DFT results

With r2SCAN, we obtain for tetragonal Na$_2$NbF$_6$ in P4$_2$/mnm, No. 136 an avg. Bader charge (Na) of 0.91 e, an avg. Bader charge (Nb) of 2.72 e and an avg. Bader charge (F) of -0.76 e.
With r2SCAN + SOC, we obtain for n-type carriers in tetragonal BiCu$_2$AlSe$_4$ in I$\bar{4}$2m, No. 121 (remark: The undoped crystal's own electrons and holes change the coefficient by 10 μV/K or more up to 10¹⁹ per cm³ at 300 K, up to 10²⁰ at 600 K and up to 10²⁰ at 900 K, and the second set's often at heavier doping and lower temperature too. Those values, of which some even have their sign reversed, hang on the gap, and on giving electrons and holes the same relaxation time. r2SCAN usually makes a gap too narrow. HSE06 gives these bands a gap of 0.38 eV) a Seebeck coefficient at 600 K and a carrier concentration of 1e+18 cm⁻³ of 60 μV/K, a Seebeck coefficient at 600 K and a carrier concentration of 1e+19 cm⁻³ of 29 μV/K, a Seebeck coefficient at 600 K and a carrier concentration of 1e+20 cm⁻³ of -131 μV/K and a Seebeck coefficient at 600 K and a carrier concentration of 1e+21 cm⁻³ of -61 μV/K.
With PBEsol, we obtain for hexagonal NbCuZn in P$\bar{6}$m2, No. 187 a Debye temperature Θ$_D$ from the average sound velocity of 396.3 K.
With r2SCAN, we obtain for triclinic RbCON$_4$H in P$\bar{1}$, No. 2 a modulus of the hydrogen nuclear quadrupole coupling e²Qq/h of 0.151 MHz and a highest nuclear quadrupole resonance frequency of hydrogen of 0.123 MHz.
Calculations on H vacancy in C20H10F2N2O2 in P-1 (site 2i at 0.11 0.28 0.38, in equilibrium with the phases into which the crystal would decompose) with r2SCAN+rVV10 with HSE06 band edges (remark: further charges may be stable) yield a formation energy for E$_F$ in the middle of the band gap of 2.19 eV.
Calculations on Mo on As's site in AgCu2AsS4 in I-42m (in the growth that favours it most) with r2SCAN with HSE06 band edges yield a formation energy for E$_F$ in the middle of the band gap of 0.93 eV.
Calculations on rhombohedral Sr$_6$YRh(BO$_3$)$_6$ in R$\bar{3}$, No. 148 with r2SCAN yield an ε$_∞$ (r2SCAN) of 3.32.
Calculations on trigonal Tl$_4$Nb$_2$O$_7$ in P$\bar{3}$m1, No. 164 with HSE06 yield a computed lowest direct bandgap of 3.50 eV, a computed band gap including spin-orbit coupling of 2.95 eV and a computed E$_g$^dir (with SOC) of 3.42 eV.
Calculations on rhombohedral YBi$_3$Ru$_4$O$_{14}$ in R$\bar{3}$m, No. 166 with r2SCAN yield a stiffness coefficient c$_{11}$ of 306 GPa, a stiffness coefficient c$_{12}$ of 138 GPa, a stiffness coefficient c$_{13}$ of 127 GPa, a stiffness coefficient c$_{33}$ of 328 GPa, a stiffness coefficient c$_{44}$ of 91.5 GPa and a stiffness coefficient c$_{14}$ of 3.6 GPa.
With r2SCAN, we obtain for hexagonal Nb$_5$N$_6$ in P6$_3$/mcm, No. 193 an orientation-averaged linear CTE (1000 K) of 7.9 10⁻⁶/K and an orientation-averaged linear CTE (1300 K) of 8.0 10⁻⁶/K.
With r2SCAN, we obtain for orthorhombic PrAgZn in Imm2, No. 44 (remark: 4f moments left out) a magnetic moment per atom of 0.00 μB per atom.
Calculations on MgAg2Zn6 in Immm with r2SCAN yield a 4d-projected electron count per Ag site in the occupied bands of 9.9, a silver 4d band centre (filled states only, Fermi level at zero) of -5.32 eV, a 3d-projected electron count per Zn site in the occupied bands of 10 and a zinc 3d band centre (filled states only, Fermi level at zero) of -7.69 eV.
Calculations on monoclinic Fr$_2$U$_3$S$_8$ in C2/m, No. 12 with r2SCAN+rVV10 yield a nearest-neighbour U–S distance of 2.59 Å and a nearest-neighbour Fr–S distance of 3.48 Å.
With r2SCAN+D3(BJ), we obtain for trigonal TiPtS$_2$Se$_2$ in P$\bar{3}$m1, No. 164 (at 6 GPa) (remark: without LO-TO splitting) a highest phonon wavenumber at q = 0 (without LO–TO splitting) of 364 cm^-1.
Calculations on trigonal CrMnSb$_2$ in P$\bar{3}$m1, No. 164 with r2SCAN yield a site-resolved magnetic moment (Cr) of 3.39 Bohr magnetons, a site-resolved magnetic moment (Mn) of 3.95 Bohr magnetons and a site-resolved magnetic moment (Sb) of -0.21 Bohr magnetons.
Calculations on tetragonal ZnGa$_8$Al$_2$ in P4/mmm, No. 123 with r2SCAN yield a Zn 3d PDOS at E$_F$ (states/eV/Zn atom) of 0.014, a Ga 4s PDOS at E$_F$ (states/eV/Ga atom) of 0.11, a Ga 4p PDOS at E$_F$ (states/eV/Ga atom) of 0.28 and an Al 3p PDOS at E$_F$ (states/eV/Al atom) of 0.21.
Calculations on monoclinic SnBS$_3$ in P2$_1$/c, No. 14 with r2SCAN+rVV10 yield a convex hull distance ΔE$_{hull}$ of 114 meV atom⁻¹, an energy of cohesion of 4.20 eV atom⁻¹, a mass density of 3.58 g/cc and a formation enthalpy with spin-orbit coupling of -0.395 eV atom⁻¹.
With r2SCAN, we obtain for rhombohedral HfZrRh$_2$Sb$_2$ in R3m, No. 160 (at 600 K) a lattice thermal conductivity κ$_L$ of 6.7 W m⁻¹ K⁻¹, a lattice thermal conductivity without isotope scattering of 6.8 W m⁻¹ K⁻¹, a κ$_{lat}$ (grain size 100 nm) of 4.8 W m⁻¹ K⁻¹, a lattice thermal diffusivity of 3.4 mm²/s, a constant-volume volumetric heat capacity ρc_v of 1.98 MJ/(m³ K) and an anharmonic phonon line width in % of frequency (heat-capacity-weighted average) of 0.84.
With r2SCAN+U+rVV10, we obtain for triclinic InV(BF$_4$)F$_2$ in P1, No. 1 a computed lowest direct bandgap of 2.42 eV.
With r2SCAN, we obtain for Th6Mn23-type Y$_6$Fe$_{23}$ an electron population outside the atomic regions per formula unit of 0.12.
Calculations on cubic TiMnRhSn in F$\bar{4}$3m, No. 216 with HSE06 yield a computed band gap of 0.00 eV.
Calculations on monoclinic MgNi$_3$P$_2$ in C2/m, No. 12 with PBEsol yield an atomic volume of 12.3 Å3/atom.
With r2SCAN, we obtain for monoclinic Hf$_4$ZrN$_6$ in C2/m, No. 12 a magnetic moment per atom of 0.00 μB per atom.
With r2SCAN, we obtain for orthorhombic AgInSn in Ima2, No. 46 a reflectance at a wavelength of 450 nm of 76 %, a reflectance at a wavelength of 550 nm of 80 %, a reflectance at a wavelength of 633 nm of 80 % and a reflectance at a wavelength of 650 nm of 80 %.